Calculated properties

| Crystal | Space group | System | Functional | Remark | Result |
|---|---|---|---|---|---|
| BaCa3Se4 | #123 | - | HSE | - | theoretical energy band gap 2.80 eV |
| TaRh2 | #65 | - | HSE | - | DOS within ~0.2 eV of E_F 0.315 states/eV per atom |
| VCrGa | #156 | - | r²SCAN | The state that began with all its spins parallel has lost its moments, and lies 63 meV per spin above this order in r2SCAN, which is far less than parallel spins do in the model. So its spins don't follow the model, and none of these values can be relied on | Néel temperature T_N 1580 K; magnetic transition temperature from mean-field theory (MFT) 2390 K; asymptotic Curie temperature -3990 K; magnon energy bandwidth 755 meV; fastest spin-wave speed 200 km s⁻¹ |
| Mg2Si2Sb3P | #5 | temperature: 300, mass of: Si, mass: 72.6 | Boltzmann equation in r2SCAN, with Si's mass set to 72.6 | - | average lattice thermal conductivity at 300 K (BTE, r2SCAN) with the atomic mass of one element changed 10.12 W/(m·K); r2SCAN Boltzmann-transport lattice thermal conductivity κ_l along the best-conducting direction at 300 K after mass substitution on one element 10.76 W/(m·K); lowest directional κ_L at 300 K (r2SCAN, phonon BTE, mass of one element altered) 9.47 W/(m·K); κ_L,max/κ_L,min at 300 K (r²SCAN, BTE, mass of one element modified) 1.14; isotopically pure average lattice thermal conductivity at 300 K (r2SCAN, BTE, one element's mass changed) 10.23 W/(m·K); mean relative phonon linewidth at 300 K (BTE, r2SCAN, one element's mass changed) 0.93 % |
| CsRb3I4 | #221 | - | r2SCAN+rVV10 shifted to the HSE06 gap | - | long-wavelength index of refraction 1.70; high-frequency dielectric constant 2.88; n at 589 nm 1.73; V-number 27; direct absorption onset at α = 1 μm⁻¹ 4.89 eV; theoretical absorption threshold measured from the band-gap energy 0.02 eV |
| Na2HfTe2S | #12 | - | r2SCAN+rVV10 | - | electric field gradient V_zz at S 0.63 ×10²¹ V/m²; asymmetry parameter η of the S EFG tensor 0.61; absolute value of eQV_zz/h at the sulfur nucleus 1.05 MHz; max. NQR freq. (S) 0.558 MHz |
| Y2NiAu3Al4 | P-4m2 | - | r²SCAN | - | hyperbolic spectral bandwidth Δ(ħω) 0.00 eV; mean ε2 over 800–2500 nm (interband only, no Drude term) 30 |
| CdAgPO4 | I-4 | - | GGA-PBEsol | - | incompressibility 65 GPa |